Computed values

Mn2SSe (R-3m)
functional: PET-OMat-S (machine-learned potential)
cell volume (hexagonal axes): 210.5 Å³
number of formula units Z: 3
volume per atom: 17.55 Å³

YSnVS5 (P21/m)
functional: r²SCAN+rVV10
unit cell volume (Z = 6): 999.8 Å³

Sr5Bi2Te2 (R3)
functional: r²SCAN+rVV10
unit cell volume (hexagonal axes): 2989 Å³
number of atoms in the cell: 81

Hf₅S₈Se₂ (P-3m1)
functional: PBE+D3(BJ)
unit cell volume: 330.8 Å³
number of formula units Z: 1
volume per atom: 22.06 Å³

Mg₂NiO₄ (Cmmm)
functional: DFT-PBEsol
unit cell volume: 140.3 Å³
number of atoms in the cell: 14

Pt2Co4AlGa5 (I4/mmm)
functional: SevenNet-l3i5 (machine-learned potential)
unit cell volume: 310.7 Å³
number of atoms in the cell: 24

InNiSb (F-43m)
functional: WC
cell volume (12 atoms): 237.2 Å³

BaRh₄Si₃ (P4/mmm)
functional: DFT (r2SCAN)
unit cell volume: 145.0 Å³
number of atoms in the cell: 8
volume per atom: 18.13 Å³

Ni₂Al (P-3m1)
functional: DFT-PBEsol
volume of the unit cell (6 atoms): 67.13 Å³

delta-MoN (P63mc)
functional: PET-OMAD-S (machine-learned potential)
unit cell volume (16 atoms): 157.1 Å³

La2MgO2 (I4/mmm)
functional: DFT-PBEsol
cell volume V: 234.5 Å³
number of atoms in the cell: 10

Mg₂Ag₄Ga (P1)
functional: DFT (r2SCAN)
volume of the unit cell (Z = 2): 248.8 Å³